[r2SCAN with the coupling to phonons] Co₃BeSi₄ in R-3m: Sommerfeld coefficient γ in r2SCAN = 11.31 mJ/(mol K²)
[r2SCAN with the coupling to phonons] Lu₂NS in P6₃/mmc: Sommerfeld coefficient γ in r2SCAN = 5.16 mJ/(mol K²)